Simulation summary

Pt₂TeSe (R3m, rhombohedral) / r²SCAN+rVV10 / conventional cell volume (hexagonal axes) 254.8 Å³ / number of formula units Z 3
Ba₁₁C₂N₁₀ (Pnn2, orthorhombic) / DFT-r2SCAN / conventional cell volume (46 atoms) 1087 Å³
Sn₃GeRuP₄ (P1, triclinic) / DFT-r2SCAN / conventional cell volume 189.3 Å³ / number of formula units Z 1
SnGeSi (Imma, orthorhombic) / DFT-PBEsol / conventional cell volume 305.2 Å³ / number of formula units Z 4